Simulation summary

Task: estimate the r2SCAN result for TbHoIn2O6 in Pmc21.
Answer: hydrogenic acceptor ionization energy EA 42.6 meV, effective Bohr radius of a hydrogenic acceptor 5.4 Å, hydrogenic donor binding energy 7.2 meV, orbit radius of a donor electron in the hydrogenic model 31.8 Å and effective static dielectric constant seen by a point charge 32.0